Simulation summary

Task: estimate the r²SCAN+rVV10 result for CsPuH2Cl8 (space group P-1, #2).
Answer: electrons per atom (filled shells, Cs 5p) 6.0, band centre from the valence band top (filled shells, Cs 5p) -5.76 eV, electrons per atom (filled shells, Pu 6d) 2.5, electrons per atom (filled shells, Pu 5f) 4.8, band centre from the valence band top (filled shells, Pu 5f) -1.22 eV and electrons per atom (filled shells, H 1s) 0.4

Task: estimate the AM05 result for the Ag-Ni-Cu compound AgNi2Cu3 (space group P6/mmm, #191).
Answer: density of states within about 0.2 eV of the Fermi level 0.636 states/eV per atom

Q: What does PBEsol give for barium strontium tungsten oxide (Ba2SrWO6) (space group I4/m, #87)?
A: The mean electron mass is 0.79 electron masses.

Q: What does r²SCAN+rVV10 give for rubidium niobium chloride (RbNbCl6) (space group R-3, #148)?
A: The electron density of states mass is 7.3 m_e, the effective density of conduction states at 300 K is 5e+20 per cm³, the distance to the next conduction band is 0.05 eV, the hole mass is 5.3 m_e, the hole density of states mass is 16 m_e and the effective density of valence states at 300 K is 1.6e+21 per cm³.

Task: estimate the PBEsol result for wurtzite GaAs (space group P63mc) (-1.5% biaxial strain in the (11-20) plane).
Answer: lowest optical phonon at the zone centre (negative if imaginary) 50.90 cm⁻¹ and lattice thermal conductivity across the c axis at 300 K 33.33 W/(m K)
Experimentally, unstrained GaAs (F-43m) has a thermal conductivity of 46 W/(m K) (high resistivity).

Q: What does r2SCAN give for CuAg (space group P6/mmm) (on the lattice of CuIn)?
A: The mean distance to the nearest neighbour is 2.679 Å and the mean distance from the Ag site to its first shell of neighbours is 2.793 Å.

Task: estimate the r²SCAN+rVV10 result for strontium magnesium nitride (SrMgN) (space group Cmcm, #63).
Answer: unscreened plasma energy of free electrons 3.03 eV, least unscreened plasma energy over polarisations 0.82 eV, lowest plasmon 1.69 eV, interband onset 1.34 eV, width of clear window above plasmon 0.41 eV and sunlight absorbed by an opaque piece 60 %

Q: What does r2SCAN give for the Mn-Ti-Sn compound Mn2TiSn (space group Fm-3m, #225)?
A: The density is 7.07 g/cm³, the energy above competing phases is -36 meV/atom, the cohesive energy is 3.83 eV/atom and the states at Fermi level is 0.64 per eV per atom.

Q: What does r2SCAN give for SrYAgSeS2 (space group Cmcm, #63)?
A: The electronic permittivity is 5.90, the ionic permittivity is 11.9, the refractive index is 2.43, the birefringence is 0.158, the reflectance below the gap is 0.174 and the electronic polarisability is 21.7 Å³ per formula unit.

Task: estimate the r²SCAN+rVV10 result for the niobium arsenide (101)/gallium(111) interface.
Answer: work of separation 2.15 J/m², shortest distance across 2.44 Å and contact potential 0.15 eV

Q: What does M08-SO give for spinel sodium wolframate?
A: The calculated smallest direct gap is 9.080 eV.

Task: estimate the PBEsol+DMFT result for substitutional Zn on the Mn site in yttrium manganese oxide (YMn2O6) (space group P-31m, #162) (substitution level 1/6).
Answer: largest lasting moment of a d shell in the paramagnet 2.668 μB and largest instantaneous moment of a d shell 2.963 μB